{"formula": "Ni3Ge(110) (Pm-3m) on CsPbF3(110) (Pm-3m)", "xc": "r2SCAN+rVV10", "remark": "this method failed a lab check: work of separation", "work of separation [J/m²]": 0.961}
{"formula": "C2/c Ta2O5(100) on P2/c NiWO4(120)", "xc": "r2SCAN+rVV10", "work of separation [J/m²]": 1.12, "shortest distance across [Å]": 2.03, "interface dipole [eV]": -0.337}
{"formula": "P42/mnm ZnSb2O6(101) on Pnma Sr2Si(100)", "xc": "r2SCAN+rVV10", "work of separation [J/m²]": 2.88, "shortest distance across [Å]": 2.37, "interface dipole [eV]": 3.65}
{"formula": "WN(0001) (P-6m2) on Ti6O(0001) (P-31c)", "xc": "r2SCAN+rVV10", "work of separation [J/m²]": 6.77, "shortest distance across [Å]": 2.17, "contact potential [eV]": 2.26}